| Compound | Symmetry | Method | Result | measured |
|---|---|---|---|---|
| tetragonal AgRhBaSb2 | P4/nmm | r²SCAN+rVV10 | energy above the convex hull 23 meV atom⁻¹; atomisation energy per atom 4.11 eV/atom; DOS at the Fermi level 0.38 per eV per atom; γ_band 4.50 mJ/(mol K²); crystallographic density Dx 8.00 g cm⁻³; spin-orbit-corrected formation energy per atom -0.744 eV/atom | - |
| rhombohedral NiS2 | R-3m | r²SCAN+rVV10 | energy above the convex hull 122 meV atom⁻¹; atomisation energy per atom 4.03 eV/atom; DOS at the Fermi level 0.23 per eV per atom; γ_band 1.65 mJ/(mol K²); crystallographic density Dx 4.05 g cm⁻³ | NiS2 (vaesite, pyrite type, Pa-3): density 4.45 g/cm³ (X-ray density from cell) |
| Rh2FeAl | Fm-3m | r²SCAN | energy above the convex hull 0.0 meV atom⁻¹; atomisation energy per atom 5.51 eV/atom; DOS at the Fermi level 0.95 per eV per atom; γ_band 8.96 mJ/(mol K²); crystallographic density Dx 8.99 g cm⁻³ | - |
| monoclinic SnAlTi4 | C2/m | r²SCAN | energy above the convex hull 69 meV atom⁻¹; atomisation energy per atom 4.57 eV/atom; DOS at the Fermi level 0.56 per eV per atom; γ_band 7.98 mJ/(mol K²); crystallographic density Dx 5.35 g cm⁻³; spin-orbit-corrected formation energy per atom -0.308 eV/atom | - |
| orthorhombic Ir3Rh2La2B4 | Fmmm | r²SCAN | energy above the convex hull 37 meV atom⁻¹; atomisation energy per atom 6.68 eV/atom; DOS at the Fermi level 0.27 per eV per atom; γ_band 7.0 mJ/(mol K²); crystallographic density Dx 11.59 g cm⁻³; spin-orbit-corrected formation energy per atom -0.769 eV/atom | - |
| tetragonal Pt4Ni4Co5 | I4/m | r²SCAN | energy above the convex hull 36 meV atom⁻¹; atomisation energy per atom 5.08 eV/atom; DOS at the Fermi level 0.88 per eV per atom; γ_band 26.9 mJ/(mol K²); crystallographic density Dx 13.61 g cm⁻³; spin-orbit-corrected formation energy per atom -0.080 eV/atom | - |
| ZrVTe4 | C2/m | r²SCAN+rVV10 | energy above the convex hull 80 meV atom⁻¹; atomisation energy per atom 4.21 eV/atom; DOS at the Fermi level 0.41 per eV per atom; γ_band 5.76 mJ/(mol K²); crystallographic density Dx 6.35 g cm⁻³; spin-orbit-corrected formation energy per atom -0.723 eV/atom | - |
| cubic ordered Ta0.25Nb0.75 | Fm-3m | r²SCAN | energy above the convex hull 7 meV atom⁻¹; atomisation energy per atom 6.81 eV/atom; DOS at the Fermi level 1.38 per eV per atom; γ_band 3.24 mJ/(mol K²); crystallographic density Dx 10.58 g cm⁻³; spin-orbit-corrected formation energy per atom 0.002 eV/atom | - |